Computed values

Task: estimate the r²SCAN result for tetragonal AuAl in I41/amd.
Answer: cell volume V (48 atoms) 833.8 Å³ and volume per atom 17.37 Å³

Task: estimate the PBEsol result for hexagonal Zr2NiZn3 in P63/mmc.
Answer: cell volume V 183.6 Å³ and number of atoms in the cell 12

Q: What does PBEsol give for monoclinic AgTaNb2W4 in C2/m?
A: The cell volume V (Z = 2) is 262.7 Å³ and the volume per atom is 16.42 Å³.

Q: What does PBEsol give for L10 PdFe in P4/mmm (remark: not the ground state)?
A: The cell volume V (2 atoms) is 26.25 Å³.

Q: What does EAM (force field) give for Ag in C2/m?
A: The cell volume V (2 atoms) is 34.20 Å³.

Task: estimate the r²SCAN result for Zr2NbC3 in Pnma.
Answer: cell volume V 297.4 Å³ and number of formula units Z 4

Task: estimate the r²SCAN result for tetragonal Pr2HgSi2 in P4/mbm.
Answer: cell volume V (Z = 2) 241.0 Å³

Q: What does r2SCAN+U give for monoclinic Bi2CuFeO6 in P21/c?
A: The cell volume V (Z = 2) is 234.4 Å³.

Q: What does r²SCAN give for tetragonal VCo2Ir in P4/mmm?
A: The cell volume V is 48.12 Å³, the number of formula units Z is 1 and the volume per atom is 12.03 Å³.

Q: What does HSE06 give for tetragonal Zr2AuZn in P4/mmm?
A: The cell volume V is 76.60 Å³ and the number of atoms in the cell is 4.

Task: estimate the PBE result for monoclinic KScHg2F8 in Cm.
Answer: cell volume V 528.2 Å³, number of atoms in the cell 24 and volume per atom 22.01 Å³

Task: estimate the PET-OMAD-S (machine-learned potential) result for orthorhombic HLuO2 in Pmn21.
Answer: cell volume V (8 atoms) 86.82 Å³ and volume per atom 10.85 Å³

Task: estimate the SevenNet-0+D3(BJ) (machine-learned potential) result for orthorhombic CS2 in Pnma.
Answer: cell volume V (12 atoms) 343.1 Å³

Q: What does PBE give for rhombohedral ZnWO3 in R-3c?
A: The cell volume V (hexagonal axes) is 326.0 Å³ and the number of formula units Z is 6.

Q: What does HSE06 give for triclinic Ga6N2SbAs3 in P1?
A: The cell volume V (12 atoms) is 230.2 Å³.

Task: estimate the HISS result for orthorhombic TiNbCu4 in Immm.
Answer: cell volume V 160.2 Å³, number of atoms in the cell 12 and volume per atom 13.35 Å³

Q: What does r²SCAN give for orthorhombic Pt5Pd4 in Immm?
A: The cell volume V is 272.4 Å³ and the number of atoms in the cell is 18.

Task: estimate the PBEsol result for tetragonal Pb4SnSe3Te2 in I4mm.
Answer: cell volume V 603.0 Å³, number of atoms in the cell 20 and volume per atom 30.15 Å³

Task: estimate the HSE06+D3 result for monoclinic AgZnGaSe3 in Cm.
Answer: cell volume V (Z = 2) 280.6 Å³

Q: What does SevenNet-0 (machine-learned potential) give for trigonal Hf2CP in P-3m1?
A: The cell volume V (Z = 1) is 61.06 Å³.

Q: What does r2SCAN+U give for monoclinic Cr2Ge2O7 in C2/m?
A: The cell volume V is 250.8 Å³ and the number of formula units Z is 2.

Task: estimate the r²SCAN result for hexagonal La2Al3Ge in P-6m2.
Answer: cell volume V 148.0 Å³, number of formula units Z 1 and volume per atom 24.67 Å³

Q: What does vdW-DF-cx give for cubic ordered Mg0.5Zn0.5Ag in Fm-3m?
A: The cell volume V is 264.6 Å³ and the number of atoms in the cell is 16.

Q: What does HSEsol give for hexagonal InGaO3?
A: The cell volume V (Z = 2) is 112.1 Å³ and the volume per atom is 11.21 Å³.